Simulation summary

compound & space group & functional & result \\
\hline
tetragonal Al$_{3}$Co$_{2}$ & I4/mmm, No. 139 & DFT-r2SCAN & shear modulus μ 101 GPa; modulus of elasticity in tension 251 GPa \\
CaLa2YSb4 & P2/m & r2SCAN+rVV10 & shear modulus μ 23.1 GPa; modulus of elasticity in tension 60.5 GPa; Poisson's ratio 0.31; volumetric mass density 5.66 g/cm3; bulk modulus under hydrostatic loading 53.6 GPa; universal elastic anisotropy index 3.1 \\
tetragonal BaGa$_{6}$Zn$_{2}$ & P4/mmm, No. 123 & DFT-r2SCAN & shear modulus μ 23.1 GPa; modulus of elasticity in tension 60.9 GPa; Poisson's ratio 0.32; volumetric mass density 6.28 g/cm3; bulk modulus under hydrostatic loading 55.2 GPa; universal elastic anisotropy index 2.5 \\
tetragonal Ca$_{2}$CuRh$_{4}$Sb$_{3}$ & P$\bar{4}$m2, No. 115 & DFT-r2SCAN & shear modulus μ 29.4 GPa; modulus of elasticity in tension 81.3 GPa; Poisson's ratio 0.38; volumetric mass density 7.66 g/cm3; bulk modulus under hydrostatic loading 111 GPa; universal elastic anisotropy index 0.46 \\
monoclinic SbSe$_{3}$Sn$_{2}$Y$_{6}$ & C2/m, No. 12 & r2SCAN+rVV10 & shear modulus μ 41.4 GPa; modulus of elasticity in tension 103 GPa; Poisson's ratio 0.24; volumetric mass density 5.81 g/cm3; bulk modulus under hydrostatic loading 67.0 GPa; universal elastic anisotropy index 0.95 \\
tetragonal Al$_{2}$LiTi & I4/mmm, No. 139 & DFT-r2SCAN & shear modulus μ 28 GPa; modulus of elasticity in tension 74 GPa \\
monoclinic Mg$_{7}$Sn$_{4}$Sr$_{3}$ & C2/m, No. 12 & DFT-r2SCAN & shear modulus μ 29.1 GPa; modulus of elasticity in tension 70.4 GPa; Poisson's ratio 0.21; volumetric mass density 3.92 g/cm3; bulk modulus under hydrostatic loading 39.6 GPa; universal elastic anisotropy index 0.31 \\
monoclinic CrMo$_{8}$W$_{2}$ & C2/m, No. 12 & DFT-r2SCAN & shear modulus μ 127 GPa; modulus of elasticity in tension 328 GPa; Poisson's ratio 0.29; volumetric mass density 11.7 g/cm3; bulk modulus under hydrostatic loading 257 GPa; universal elastic anisotropy index 0.20 \\
tetragonal BeGeN$_{2}$ & I$\bar{4}$2d, No. 122 & DFT-r2SCAN & shear modulus μ 155 GPa; modulus of elasticity in tension 373 GPa \\
Ca3La2Ni7 & P-3m1 & r2SCAN+rVV10 & shear modulus μ 22 GPa; modulus of elasticity in tension 57 GPa \\
tetragonal GeHf$_{3}$O$_{8}$ & I$\bar{4}$2m, No. 121 & DFT-r2SCAN & shear modulus μ 53.7 GPa; modulus of elasticity in tension 149 GPa; Poisson's ratio 0.39; volumetric mass density 9.43 g/cm3; bulk modulus under hydrostatic loading 227 GPa; universal elastic anisotropy index 5.6 \\
orthorhombic CdMgO$_{4}$Sn & Imma, No. 74 & DFT-r2SCAN & shear modulus μ 51.8 GPa; modulus of elasticity in tension 138 GPa; Poisson's ratio 0.34; volumetric mass density 5.98 g/cm3; bulk modulus under hydrostatic loading 141 GPa; universal elastic anisotropy index 1.1 \\